Simulation summary

Li2HgI4 (I-42m) by r²SCAN+rVV10 shifted to the HSE06 gap -> refractive index extrapolated to infinite wavelength 2.05, ion-clamped dielectric constant 4.22, RI at 589 nm 2.18, double refraction at long wavelengths 0.033, birefringence Δn at 589 nm 0.044, Vd 10
Br₆Fr₂LuNa (Fm3̄m) by r²SCAN+rVV10 shifted to the HSE06 gap -> refractive index extrapolated to infinite wavelength 1.80, ion-clamped dielectric constant 3.25, RI at 589 nm 1.84, Vd 33, direct absorption onset at α = 1 μm⁻¹ 5.72 eV, calculated optical absorption onset relative to Eg 0.15 eV
C₁₂H₉BrN₂ (P1̄) by r²SCAN+rVV10 shifted to the HSE06 gap -> refractive index extrapolated to infinite wavelength 2.07, ion-clamped dielectric constant 4.29, RI at 589 nm 2.76, double refraction at long wavelengths 0.881, birefringence Δn at 589 nm 1.948, direct absorption onset at α = 1 μm⁻¹ 2.07 eV
As₂OSeSr₅ (Cmc2₁) by r²SCAN+rVV10 shifted to the HSE06 gap -> refractive index extrapolated to infinite wavelength 2.53, ion-clamped dielectric constant 6.38, RI at 589 nm 2.88, double refraction at long wavelengths 0.053, birefringence Δn at 589 nm 0.247, direct absorption onset at α = 1 μm⁻¹ 1.72 eV
CuClF4 (P2/c) by r²SCAN+rVV10 shifted to the HSE06 gap -> refractive index extrapolated to infinite wavelength 2.37, ion-clamped dielectric constant 5.61, double refraction at long wavelengths 1.118, birefringence Δn at 589 nm 1.909, direct absorption onset at α = 1 μm⁻¹ 1.46 eV, calculated optical absorption onset relative to Eg 0.00 eV
ZnGe(PO4)2 (C2/m) by r²SCAN shifted to the HSE06 gap -> refractive index extrapolated to infinite wavelength 1.71, ion-clamped dielectric constant 2.92, RI at 589 nm 1.72, double refraction at long wavelengths 0.037, birefringence Δn at 589 nm 0.038, Vd 71
La4N2Se3 (Pnma) by r²SCAN+rVV10 shifted to the HSE06 gap -> refractive index extrapolated to infinite wavelength 2.60, ion-clamped dielectric constant 6.74, RI at 589 nm 2.80, double refraction at long wavelengths 0.071, birefringence Δn at 589 nm 0.102, direct absorption onset at α = 1 μm⁻¹ 2.75 eV
C₁₅H₁₁NO₂ (P1̄) by r²SCAN+rVV10 shifted to the HSE06 gap -> refractive index extrapolated to infinite wavelength 1.82, ion-clamped dielectric constant 3.32, RI at 589 nm 1.88, double refraction at long wavelengths 0.314, birefringence Δn at 589 nm 0.354, Vd 19